First-principles data

Q: What does r²SCAN give for Ni4Sb3Se5 (space group #146)?
A: The unit cell volume (hexagonal axes) is 663.8 Å³ and the number of formula units Z is 3.

Task: estimate the PBEsol result for ZnMn4Se2Te3 (space group #119).
Answer: unit cell volume 546.5 Å³, number of formula units Z 2 and volume per atom 27.32 Å³

Q: What does revPBE give for Si7C (space group #215)?
A: The cell volume V is 142.5 Å³, the number of formula units Z is 1 and the volume per atom is 17.81 Å³.

Q: What does HSE12 give for TlNaTeBr4Cl2 (space group #5)?
A: The unit cell volume is 651.4 Å³ and the number of formula units Z is 2.

Q: What does PET-MAD-S 1.6+D3(BJ) (machine-learned potential) give for HfSnS4 (space group #10)?
A: The unit cell volume is 136.3 Å³ and the number of formula units Z is 1.

Task: estimate the PET-MAD-S 1.6 (machine-learned potential) result for Cd2Hg6S5Te3 (space group #156).
Answer: volume of the conventional unit cell 468.4 Å³ and number of formula units Z 1

Task: estimate the SevenNet-0+D3(BJ) (machine-learned potential) result for W4S5Te3 (space group #156).
Answer: cell volume V 239.3 Å³ and number of formula units Z 1

Q: What does r2SCAN+rVV10 give for Sc2MgO (space group #166)?
A: The unit cell volume (hexagonal axes) is 205.3 Å³, the number of atoms in the cell is 12 and the volume per atom is 17.11 Å³.

Q: What does r2SCANh give for Sr4V2O4(Se2O5)(SeO3)4 (space group Fdd2)?
A: The volume of the conventional unit cell is 3952 Å³ and the number of atoms in the cell is 264.

Q: What does HSE06 give for NaAg2F6 (space group #15)?
A: The volume of the unit cell is 541.8 Å³, the number of formula units Z is 4 and the volume per atom is 15.05 Å³.

Task: estimate the PBEsol result for Ti2HfCN2 (space group Imm2).
Answer: cell volume 123.6 Å³ and number of formula units Z 2

Task: estimate the r²SCAN result for Ac2UPuN4 (space group P2/m).
Answer: volume of the conventional unit cell (Z = 1) 139.5 Å³ and volume per atom 17.44 Å³

Task: estimate the r²SCAN result for Cs2NaAsO4 (space group #11).
Answer: cell volume 308.6 Å³ and number of formula units Z 2

Q: What does r²SCAN give for cubic Cs2AgSbCl6?
A: The unit cell volume is 1229 Å³ and the number of atoms in the cell is 40.

Q: What does r2SCAN+rVV10 give for ZrTe2 (space group #186)?
A: The unit-cell volume is 189.7 Å³ and the number of atoms in the cell is 6.

Q: What does rev-vdW-DF2 give for ZnSnO2 (space group #99)?
A: The unit cell volume is 258.8 Å³ and the number of atoms in the cell is 16.

Task: estimate the r²SCAN result for BaMg10Ag2 (space group #69).
Answer: volume of the unit cell (Z = 4) 1238 Å³ and volume per atom 23.81 Å³

Q: What does PET-OMat-S (machine-learned potential) give for NaLaCu10 (space group #191)?
A: The unit cell volume is 182.4 Å³, the number of formula units Z is 1 and the volume per atom is 15.20 Å³.

Task: estimate the r²SCAN result for V2Mn2Fe2Si5 (space group Ibam).
Answer: cell volume V 525.4 Å³ and number of atoms in the cell 44

Task: estimate the r2SCAN+rVV10 result for Ag2PdBr6 (space group R-3).
Answer: unit cell volume (hexagonal axes, 27 atoms) 691.7 Å³

Q: What does r2SCAN+rVV10 give for CuIn2AsTe2 (space group #119)?
A: The unit cell volume (Z = 2) is 351.1 Å³.

Task: estimate the r²SCAN result for V5MoGe2 (space group #115).
Answer: volume of the unit cell 108.5 Å³ and number of formula units Z 1

Q: What does PBEsol give for Cu2ZnPbS4 (space group #121)?
A: The unit cell volume is 322.7 Å³, the number of atoms in the cell is 16 and the volume per atom is 20.17 Å³.

Q: What does r²SCAN give for Co4FeNi3 (space group #229)?
A: The conventional cell volume is 176.1 Å³, the number of atoms in the cell is 16 and the volume per atom is 11.01 Å³.